| Crystal | Space group | Functional | Result |
|---|---|---|---|
| AsSb | P2_1/m, No. 11 | r2SCAN+D3(BJ) | unit cell volume (4 atoms) 118.0 Å³; volume per atom 29.49 Å³ |
| Lu2Te3 | R-3m | MACE-MPA-0+D3(BJ) (machine-learned potential) | unit cell volume (hexagonal axes, 15 atoms) 512.1 Å³ |